Computed values

We ran r2SCAN on Tb2Ni3B6 [Cmmm] and found that its unit cell volume is 231.7 Å³ and its number of atoms in the cell is 22. When α-MnAs is calculated with r2SCAN, the unit cell volume (4 atoms) is 69.44 Å³. We ran rev-vdW-DF2 on monoclinic HfTiSnSe5S [#8] and found that its unit cell volume is 434.9 Å³ and its number of atoms in the cell is 18. We ran PBE on tetragonal BaHBr [#129] and found that its unit cell volume (6 atoms) is 155.0 Å³ and its volume per atom is 25.84 Å³. When hexagonal WSn2 [#180] is calculated with r2SCAN, the unit cell volume (9 atoms) is 174.2 Å³. We ran PBEsol on monoclinic ordered Si0.5Ge0.5 [#6] and found that its unit cell volume (12 atoms) is 255.1 Å³. When B1 InP is calculated with PET-MAD-S 1.6 (machine-learned potential), the unit cell volume is 165.6 Å³ and the number of atoms in the cell is 8. When monoclinic Hg2OCl [#12] is calculated with r²SCAN+rVV10, the unit cell volume (16 atoms) is 351.5 Å³. When Y5CuTe4 [I4/m] is calculated with r2SCAN, the unit cell volume (Z = 2) is 569.3 Å³. We ran MACE-MPA-0 (machine-learned potential) on RhCo3Ag [R3m] and found that its unit cell volume (hexagonal axes, Z = 3) is 199.2 Å³. We ran r2SCAN on tetragonal NaFe2As2 [#139] and found that its unit cell volume (10 atoms) is 193.9 Å³. We ran r2SCAN on orthorhombic Mn3Zn11 [#71] and found that its unit cell volume is 410.5 Å³ and its number of formula units Z is 2. We ran r2SCAN on cubic TaOsIrZn [#216] and found that its unit cell volume (Z = 4) is 236.8 Å³ and its volume per atom is 14.80 Å³. We ran PBEsol on cubic TiNi5 [#216] and found that its unit cell volume is 271.5 Å³ and its number of atoms in the cell is 24. We ran rMS-RPBEl on tetragonal Cs3AgAuCl2Br3 [#107] and found that its unit cell volume is 837.7 Å³ and its number of formula units Z is 2. We ran r2SCAN on Hf2CN [P4/mmm] and found that its unit cell volume (Z = 1) is 47.79 Å³ and its volume per atom is 11.95 Å³. We ran r2SCAN on WRe4Al4 [I4/mmm] and found that its unit cell volume (18 atoms) is 259.0 Å³. We ran r2SCAN on trigonal BaZnOS [#156] and found that its unit cell volume (4 atoms) is 85.69 Å³. When Ba2YbNbO6 [Fm-3m] is calculated with r2SCAN, the unit cell volume (40 atoms) is 592.8 Å³. We ran r2SCAN on hexagonal Laves phase NbFe2 and found that its unit cell volume is 164.6 Å³, its number of atoms in the cell is 12 and its volume per atom is 13.72 Å³. When tetragonal Na3BrI2 [#123] is calculated with PET-OMAD-S (machine-learned potential), the unit cell volume (6 atoms) is 177.3 Å³. We ran PBEsol on AlBiO3 [R-3] and found that its unit cell volume (hexagonal axes, Z = 6) is 432.8 Å³. We ran PET-OMat-S (machine-learned potential) on HfTa5Mn6 [Cmmm] and found that its unit cell volume is 349.1 Å³ and its number of atoms in the cell is 24. When trigonal InGeSb [#156] is calculated with vdW-DF3-opt1, the unit cell volume (3 atoms) is 76.87 Å³. When Sr2MnTiO6 [P4/mmm] is calculated with PBEsol, the unit cell volume is 112.1 Å³ and the number of atoms in the cell is 10. When rhombohedral Sc2CCl2 [#166] is calculated with optB88-vdW, the unit cell volume (hexagonal axes) is 270.8 Å³ and the number of formula units Z is 3. We ran r2SCAN on InAlPSb [R3m] and found that its unit cell volume (hexagonal axes, 12 atoms) is 327.7 Å³. We ran r²SCAN+U on monoclinic Li4Co3Ti2O9 [#12] and found that its unit cell volume is 323.3 Å³ and its number of formula units Z is 2. When cubic Sn [#206] is calculated with PBE, the unit cell volume (16 atoms) is 533.0 Å³. When monoclinic Pt2In2Te5 [#12] is calculated with r²SCAN+rVV10, the unit cell volume is 2056 Å³ and the number of formula units Z is 8. When rhombohedral CsYIn2I6 [#146] is calculated with r2SCAN, the unit cell volume (hexagonal axes, Z = 3) is 1492 Å³. We ran SevenNet-0 (machine-learned potential) on rhombohedral Li2NbOsS6 [#146] and found that its unit cell volume (hexagonal axes) is 545.2 Å³ and its number of formula units Z is 3.